Calculations on CaYIn6 (P4/mmm) with r2SCAN yield a unit-cell volume of 200.1 Å³ and a number of atoms in the cell of 8.
With r2SCAN, we obtain for BaMnGaF7 (C2/c) a unit-cell volume of 1064 Å³, a number of atoms in the cell of 80 and a volume per atom of 13.30 Å³.
Calculations on La2Y3Pd2 (P-1) with PET-OMat-S (machine-learned potential) yield a unit-cell volume of 199.3 Å³ and a number of formula units Z of 1.
With r2SCAN, we obtain for Mg2Rh2Si (P4/mbm) a unit-cell volume of 159.2 Å³ and a number of formula units Z of 2.
Calculations on Be3Mg5S6Se2 (P3m1) with MACE-MPA-0 (machine-learned potential) yield a unit-cell volume (Z = 1) of 331.5 Å³.
With PBE, we obtain for InP a unit-cell volume (8 atoms) of 211.6 Å³.
Calculations on Ba4ZrO6 (R-3c) with SevenNet-l3i5 (machine-learned potential) yield a unit-cell volume (hexagonal axes, Z = 6) of 1262 Å³.
Calculations on CdZnTe2 (P3m1) with PBE yield a unit-cell volume of 130.2 Å³, a number of atoms in the cell of 4 and a volume per atom of 32.54 Å³.
With r2SCAN, we obtain for MgAl (Cmcm) a unit-cell volume of 153.8 Å³, a number of formula units Z of 4 and a volume per atom of 19.22 Å³.
With r2SCAN+rVV10, we obtain for Ta3Tc (Fm-3m) a unit-cell volume of 266.9 Å³, a number of atoms in the cell of 16 and a volume per atom of 16.68 Å³.
Calculations on AlGa7B16 (P6/mmm) with r2SCAN yield a unit-cell volume of 222.6 Å³ and a number of formula units Z of 1.
With vdW-DF-cx, we obtain for FeGa (P6/mmm) a unit-cell volume of 87.65 Å³, a number of atoms in the cell of 6 and a volume per atom of 14.61 Å³.